{"compound": "CoO24Rh5V6", "space_group": "P1", "method": "r2SCAN+U", "conventional cell volume (Z = 1) [Å³]": 370.8}
{"compound": "Al2Ga3InN6", "space_group": "C2", "method": "PET-OMAD-S (machine-learned potential)", "unit cell volume [Å³]": 280.2, "number of atoms in the cell": 24}